When a Sn₂Zr(131) slab [#70] is calculated with DFT (r2SCAN), the energy of oxygen adsorption with the regularized-restored SCAN (r²SCAN) functional is -1.533 eV.